{"formula": "InP", "sg": "Cmc2_1", "xc": "GFN1-xTB (tight binding)", "volume of the conventional unit cell (Z = 4) [Å³]": 213.7}
{"formula": "YMgAl4", "sg": "F-43m", "xc": "WC", "volume of the conventional unit cell (24 atoms) [Å³]": 463.2}
{"formula": "CaSbAsO6", "sg": "P312", "xc": "r²SCAN+rVV10", "cell volume (Z = 1) [Å³]": 110.6}
{"formula": "B-type La2O3", "sg": "C2/m", "xc": "DFT-PBE", "unit cell volume (30 atoms) [Å³]": 507.3}
{"formula": "HfCo6Ge6", "sg": "P6/mmm", "xc": "PET-OMat-S (machine-learned potential)", "unit-cell volume [Å³]": 171.5, "number of atoms in the cell": 13, "volume per atom [Å³]": 13.19}
{"formula": "Bi14CrO24", "sg": "P1", "xc": "DFT-r2SCAN", "volume of the unit cell [Å³]": 654.4, "number of formula units Z": 1}
{"formula": "AuCo2Sn2", "sg": "Pmma", "xc": "DFT-PBEsol", "unit cell volume [Å³]": 160.7, "number of atoms in the cell": 10}
{"formula": "NbTaB2", "sg": "P4/mmm", "xc": "DFT-PBE", "unit-cell volume [Å³]": 48.78, "number of formula units Z": 1}
{"formula": "BaRhO2", "sg": "Cmcm", "xc": "r²SCAN+D3(BJ)", "cell volume (16 atoms) [Å³]": 266.2}
{"formula": "CsInI2", "sg": "P-3m1", "xc": "MACE-MPA-0 (machine-learned potential)", "volume of the conventional unit cell (4 atoms) [Å³]": 206.5}
{"formula": "PbCa2F6", "sg": "P-3m1", "xc": "PET-MAD-S 1.6 (machine-learned potential)", "cell volume V (9 atoms) [Å³]": 133.3}
{"formula": "Rb2TiBr6", "sg": "Fm-3m", "xc": "DFT-PBE", "cell volume V [Å³]": 1258, "number of atoms in the cell": 36}
{"formula": "ω-Hf", "xc": "DFT-PBE", "conventional cell volume [Å³]": 67.07, "number of atoms in the cell": 3}
{"formula": "Ag2MnSeO6", "sg": "R3", "xc": "SevenNet-0+D3(BJ) (machine-learned potential)", "volume of the unit cell (hexagonal axes, Z = 3) [Å³]": 367.1, "volume per atom [Å³]": 12.24}
{"formula": "K3RhH4F10", "sg": "P-1", "xc": "r²SCAN+rVV10", "unit cell volume [Å³]": 467.6, "number of atoms in the cell": 36}
{"formula": "WCr3O12", "sg": "Pm", "xc": "rVV10", "conventional cell volume [Å³]": 194.8, "number of formula units Z": 1}